Calculated properties

Ge3N4 (I-43d, No. 220)
functional: PET-OMat-S (machine-learned potential)
unit cell volume (Z = 4): 326.1 Å³
volume per atom: 11.65 Å³

MgZn2S2Te (Imm2, No. 44)
functional: PBE
unit cell volume: 290.3 Å³
number of formula units Z: 2

Nb2NiBe3 (P63/mmc, No. 194)
functional: r²SCAN
unit-cell volume (12 atoms): 141.1 Å³
volume per atom: 11.76 Å³

Pd(OH)2 (P-3m1, No. 164)
functional: r2SCAN+rVV10
volume of the conventional unit cell: 43.90 Å³
number of formula units Z: 1

PbMn2I6 (C2/m, No. 12)
functional: r2SCAN+D3(BJ)
unit cell volume: 668.0 Å³
number of formula units Z: 2

ZrTiO4 (P2/c, No. 13)
functional: r²SCAN
conventional cell volume (12 atoms): 127.3 Å³
volume per atom: 10.61 Å³

Sc2Sn (P4/nmm, No. 129)
functional: r²SCAN
conventional cell volume: 143.4 Å³
number of formula units Z: 2

YPd5Sn (P4/mmm)
functional: r2SCAN+rVV10
cell volume V (Z = 1): 124.1 Å³
volume per atom: 17.73 Å³